Task: estimate the PBE0 result for BaLaAlO4 (space group Imma).
Answer: calculated smallest direct gap 4.224 eV

Task: estimate the r2SCAN result for NaGeCl<sub>3</sub> (space group R3c) (+2.25% (0001) biaxial strain).
Answer: calculated smallest direct gap 4.419 eV